At the DFT-r2SCAN level, AlInCdGeP$_4$ (space group I$\bar{4}$) shows a unit-cell volume of 362.7 Å³ and a number of atoms in the cell of 16.
According to DFT-r2SCAN, the Gd-Zn-Tl compound GdZnTl (space group P6$_3$/mmc) has a cell volume V (6 atoms) of 139.4 Å³ and a volume per atom of 23.23 Å³.